Computed values

Calculations on tetragonal CaIn2Te4 in I4/m, tetragonal with r2SCAN+rVV10 yield an E_form of -0.76 eV atom⁻¹.

Calculations on tetragonal magnesium orthogermanate (Mg2GeO4) in P4122, tetragonal with r2SCAN yield an E_form of -2.54 eV atom⁻¹.

Calculations on tetragonal ordered Na0.5Li0.5Cl0.75Br0.25 in P4/mmm, tetragonal with r2SCAN yield an E_form of -1.99 eV atom⁻¹.

Calculations on tetragonal CrFe2Ru in I4/mmm, tetragonal with MACE-MPA-0 (machine-learned potential) yield an E_form of 0.09 eV atom⁻¹.

Calculations on tetragonal bismuth titanate with r2SCAN+rVV10 yield an E_form of -2.31 eV atom⁻¹.

With r2SCAN, we obtain for orthorhombic NbVFe in Amm2, orthorhombic an E_form of -0.07 eV atom⁻¹.

With r2SCAN, we obtain for AlCuSSe in C2/m an E_form of -0.72 eV atom⁻¹.

Calculations on monoclinic Sr2ScTaO6 in P21/c, monoclinic with r2SCAN yield an E_form of -3.50 eV atom⁻¹.

Calculations on hexagonal La3TiSb5 in P63/mcm, hexagonal with r2SCAN+rVV10 yield an E_form of -1.19 eV atom⁻¹.

With PBEsol, we obtain for orthorhombic Cu2GaBSe4 in Ama2, orthorhombic an E_form of -0.25 eV atom⁻¹.

Calculations on orthorhombic ordered Ta0.5Nb1.5Ru in Cmmm, orthorhombic with r2SCAN yield an E_form of -0.25 eV atom⁻¹.

With r2SCAN, we obtain for tetragonal LaPtAs in I41md, tetragonal an E_form of -1.45 eV atom⁻¹.

With HSE06, we obtain for trigonal InAl5As3Sb3 in P3m1, trigonal an E_form of -0.38 eV atom⁻¹.

With PBEsol, we obtain for tetragonal SrMgO2 in I41/amd, tetragonal an E_form of -2.62 eV atom⁻¹.

With r2SCAN, we obtain for Cs7NaSi8 in Pa-3 an E_form of -0.17 eV atom⁻¹.

Calculations on orthorhombic ordered InP0.2As0.4Sb0.4 in Imm2, orthorhombic with vdW-DF2 (remark: doubtful: it includes the strain energy of another functional's geometry) yield an E_form of -0.10 eV atom⁻¹.